Calculated properties

Q: What does r²SCAN, quasi-harmonic to first order, at constant pressure, with the electrons' part, if any give for Nb4NiGe (I422)?
A: The heat capacity at constant pressure at 300 K by r2SCAN is 144.6 J/(mol K).

Task: estimate the r²SCAN, quasi-harmonic to first order, at constant pressure, with the electrons' part, if any result for Nb3 Pd1 (Pm-3n).
Answer: heat capacity at constant pressure at 300 K by r2SCAN 99.2 J/(mol K)